First-principles data

cesium sodium mercury sulfide (CsNaHgS<sub>2</sub>) (I-4m2) by HSE06 -> conventional cell volume 284.5 Å³, number of formula units Z 2
hafnium titanate (HfTiO<sub>4</sub>) (P2<sub>1</sub>) by PBEsol -> conventional cell volume (12 atoms) 124.9 Å³
Ru<sub>2</sub>As<sub>3</sub>N (Pm) by LDA -> conventional cell volume (Z = 1) 87.67 Å³
sulvanite-type copper tantalum sulfide by r²SCAN -> conventional cell volume 165.8 Å³, number of formula units Z 1
Pt<sub>2</sub>S<sub>2</sub>SeTe (P3m1) by rVV10 -> conventional cell volume 129.9 Å³, number of formula units Z 1
C<sub>9</sub>H<sub>16</sub>B<sub>10</sub>O (P-1) by r²SCAN+rVV10 -> conventional cell volume (72 atoms) 639.4 Å³
intermetallic ScTaAg (P4/nmm) by AM05 -> conventional cell volume 111.8 Å³, number of formula units Z 2, volume per atom 18.63 Å³
K<sub>4</sub>MnGa<sub>3</sub>O<sub>8</sub>(OH)<sub>4</sub> (P-4) by r²SCAN -> conventional cell volume (Z = 1) 337.0 Å³
zinc-blende boron phosphide by HSE06 -> conventional cell volume 92.58 Å³, number of atoms in the cell 8, volume per atom 11.57 Å³
In<sub>4</sub>Ga<sub>2</sub>Sb<sub>5</sub>As (P3m1) by r²SCAN -> conventional cell volume 383.7 Å³, number of formula units Z 1
samarium cobalt silicide (SmCoSi<sub>2</sub>) (Cmcm) by r²SCAN -> conventional cell volume 266.6 Å³, number of atoms in the cell 16, volume per atom 16.66 Å³
La5Tl2 (I4/mmm) by PBE -> conventional cell volume 948.4 Å³, number of formula units Z 4, volume per atom 33.87 Å³
RhTeBr (F-43m) by PBE -> conventional cell volume (48 atoms) 1356 Å³, volume per atom 28.25 Å³
sodium gallium iridium sulfide (Na<sub>4</sub>GaIr<sub>3</sub>S<sub>8</sub>) (R-3m) by r²SCAN -> conventional cell volume (hexagonal axes, Z = 3) 862.1 Å³
antifluorite magnesium silicide by LDA -> conventional cell volume 250.1 Å³, number of formula units Z 4, volume per atom 20.84 Å³
scandium mononitride (ScN) (P4<sub>2</sub>/mnm) by r²SCAN -> conventional cell volume (Z = 4) 119.4 Å³, volume per atom 14.93 Å³